rVV10 predicts that a Sn-on-S substitution in 2H-TaS2 (1 in every 16 substituted) (remark: doubtful: the average over energy may be far from the value at the Fermi level itself, and can even change the other way) has an electronic DOS in a window of about ±0.4 eV centered on the Fermi energy of 0.570 states/eV per atom. r²SCAN predicts that monoclinic Y6CoSe5 (C2/m, no. 12) has a ρλ along the worst axis of 74.3 ×10⁻¹⁶ Ω m² and a current spin polarisation P of -100 %. r²SCAN gives monoclinic V6Mo3Cr (P2_1/m, no. 11) a local magnetic moment on Cr of -1.62 μ_B. r²SCAN predicts that orthorhombic Sc3PtN (Pnma, no. 62) has a C44 of 64.4 GPa, a C55 of 52.9 GPa and a C66 of 68.5 GPa. r²SCAN predicts that tetragonal Sr2SmCu2NbO8 (I4/mcm, no. 140) has an E_f of -2.61 eV/atom. r²SCAN predicts that hexagonal Y3Mg3RhCuAl (P-6, no. 174) (remark: metallic, and in good metals electrons carry most of the heat) has a bulk-to-shear modulus ratio of 2.36, a longitudinal sound velocity v_L of 4.76 km s⁻¹, a transverse wave speed c_T of 2.48 km s⁻¹, an average speed of sound of 2.77 km s⁻¹, a characteristic Debye temperature Θ of 295 K and a theoretical minimum κ_L of 0.69 W m⁻¹ K⁻¹. r²SCAN+rVV10 with HSE06 band edges gives Zr on Sc's site in ScInS3 (Cmc21) a charge-state transition level (1+/0) referenced to the VBM of 1.96 eV, a charge-state transition level (1+/0) under the CBM of 0.71 eV, a charge-state transition level (0/1-) referenced to the VBM of 2.03 eV and a charge-state transition level (0/1-) under the CBM of 0.65 eV. PET-OMat-S (machine-learned potential) predicts that monoclinic Sn5Si3Ge8 (Pm, no. 6) has an E_f of 0.10 eV/atom. r²SCAN predicts that Mg4Ag (I4/mmm) has an avg. Bader vol. (Mg) of 16.6 Å3 and an avg. Bader vol. (Ag) of 36.5 Å3. r²SCAN with HSE06 band edges predicts that a B-on-Ge substitution in monoclinic Sr2GaGeN (P2_1/m, no. 11) (under the most favorable growth conditions for the defect) (remark: further charges may be stable) has a charge-state 0 formation energy (E_F at the VB maximum) of 3.95 eV and a charge-state -1 formation energy (E_F at the VB maximum) of 3.99 eV. r²SCAN gives rhombohedral Sr2PdPtO6 (R-3, no. 148) a first-order pressure coefficient of the electronic gap of 8.8 meV/GPa, a calculated change in band gap per unit volumetric strain of -1.43 eV, a calculated hydrostatic deformation potential of the lowest direct gap (dE/d ln V) of -1.57 eV and an incompressibility K of 162 GPa. r²SCAN+rVV10 gives monoclinic Ba6P3ICl2 (C2/m, no. 12) a Ba 5p electron count per atom (filled states) of 6.0, an occupied Ba 5p band centre relative to the VBM of -12.77 eV, a P 3p electron count per atom (filled states) of 5.0, an occupied P 3p band centre relative to the VBM of -0.34 eV, an I 5p electron count per atom (filled states) of 5.7 and an occupied I 5p band centre relative to the VBM of -3.74 eV. r²SCAN predicts that N/S site exchange in 3R beta-CuSCN (charge: 0) has a ΔE for site exchange of a nearby atom pair of 1.03 eV. PET-MAD-S 1.6 (machine-learned potential) gives tetragonal Sc3Ru2Cu (P4/mmm, no. 123) a wavenumber of the lowest-lying optical phonon at the Brillouin zone centre (negative if imaginary) of 85.86 1/cm. r²SCAN predicts that cubic Nb3Al3C (Fd-3m, no. 227) has a bulk modulus B_0 of 188 GPa. r²SCAN+U+rVV10 predicts that monoclinic K2WBr4Cl2 (C2/m, no. 12) has a W–Cl nearest-neighbor distance of 2.37 Å, a W–Br nearest-neighbor distance of 2.56 Å and a K–Cl nearest-neighbor distance of 3.20 Å. r²SCAN predicts that tetragonal Ta4GeP (P4/mcc, no. 124) has a bare Drude plasma energy of 3.36 eV, a lowest unscreened intraband plasma energy over electric-field directions of 3.20 eV, a lowest plasmon excitation energy of 21.17 eV, a solar absorptance of an opaque sample of 43 %, a VLT (10 nm film) of 21 % and a width of the hyperbolic region of 0.00 eV. r²SCAN gives Ba2Au4ZnGaIn2 (C222) (+2% biaxial strain in the (001) plane) (remark: doubtful) an electronic DOS in a window of about ±0.2 eV centered on the Fermi energy of 0.511 states/eV per atom. r²SCAN+rVV10 gives a (201) slab of monoclinic Tl4SnS4 (P2/m, no. 10) a surface energy of 0.25 J/m2. r²SCAN gives trigonal Cs2FeF6 (P-3m1, no. 164) (in the ferromagnetic phase) a calculated E_gap of 0.00 eV. r²SCAN gives hexagonal CaY2Si6 (P6/mmm, no. 191) an average Bader charge of Ca of 1.34 e, an average Bader charge of Y of 1.62 e and an average Bader charge of Si of -0.76 e. HSE06 predicts that triclinic K2Zn(H2P2O7)2·2H2O (P-1, no. 2) has a calculated E_gap of 7.13 eV. r²SCAN predicts that triclinic BiCuS (P1, no. 1) (T = 300 K) has a κ_L along a of 1.4 W m⁻¹ K⁻¹, a κ_L along b of 0.97 W m⁻¹ K⁻¹ and a κ_lat (c axis) of 0.50 W m⁻¹ K⁻¹. r²SCAN+D4 gives rhombohedral Y4N3 (R-3m, no. 166) an interlayer slip barrier per unit area of 8.10 meV/Å^2 and a sliding barrier ΔE_slide (larger value if there are two inequivalent gaps) of 8.10 meV/Å^2.